We ran r²SCAN+rVV10 on KAmS2 in R-3m and found that its calculated whole band gap of the insulating spin is 3.64 eV. We ran DFT-r2SCAN on Nb2(PO4)3 in Pbcn and found that its calculated whole band gap of the insulating spin is 4.08 eV.